DFT results

triclinic C9H6O2 [P-1] by r2SCAN+rVV10 → calculated least direct gap 2.91 eV
trigonal Zn2SeS [P3m1] by DFT (r2SCAN) → calculated least direct gap 2.08 eV
triclinic NpBi2CeO8 [P-1] by hybrid DFT (HSE06) → calculated least direct gap 2.11 eV
monoclinic Nb2MnO6 [P2_1/c] by hybrid DFT (HSE06) → calculated least direct gap 3.92 eV
orthorhombic Bi2O2S [Pnnm] by hybrid DFT (HSE06) → calculated least direct gap 2.04 eV, calculated band gap with spin-orbit coupling 1.26 eV, calculated least direct gap with spin-orbit coupling 1.72 eV
monoclinic TeSe2O6 [P2_1/c] by GW (G0W0@r2SCAN) → calculated least direct gap 3.45 eV, quasiparticle weight at valence top 0.76, quasiparticle weight at conduction bottom 0.80, calculated band gap with spin-orbit coupling 3.19 eV, calculated least direct gap with spin-orbit coupling 3.32 eV
tetragonal SnMgK2Po4 [I-42m] by hybrid DFT (HSE06) → calculated least direct gap 1.28 eV, calculated band gap with spin-orbit coupling 0.58 eV, calculated least direct gap with spin-orbit coupling 1.00 eV
RbKCu4P2 [I-4m2] by hybrid DFT (HSE06) → calculated least direct gap 1.45 eV, calculated band gap with spin-orbit coupling 1.43 eV